First-principles data

Compound, Symmetry, Case, Theory, Remark, Formation energy [eV per atom]
C13P2, R-3m, -, PBEsol, -, 0.76
HfIrRh2, P4/mmm, -, PBEsol, -, -0.75
MoNi2Pd6, C2/m, -, r2SCAN, -, 0.01
TaNbCSe2, -, atomically thin sheet, LDA, doubtful: it includes the strain energy of another functional's geometry, -0.84
W2CoPt, I4/mmm, -, BLYP, doubtful: it includes the strain energy of another functional's geometry, -0.02
Mg2HgCdSe4, P3m1, -, r2SCAN, -, -0.97
CaLaGa3O7, Cmm2, -, r2SCAN, -, -2.67
CsDyZnTe3, Cmcm, -, HSE06+D3, -, -1.28